| compound | space group | system | functional | surface energy σ [J/m²] |
|---|---|---|---|---|
| Cu2Al (310) | Cmcm, orthorhombic | - | DFT (r2SCAN) | 1.5 |
| Sc3ZnC (210) | Pm-3m, cubic | - | DFT (r2SCAN) | 1.6 |
| Mo4Ni3Si5 (011) | Amm2, orthorhombic | non-spin-polarized | DFT (r2SCAN) | 1.9 |
| LiGa | Fd-3m | (111) surface | DFT (r2SCAN) | 0.6 |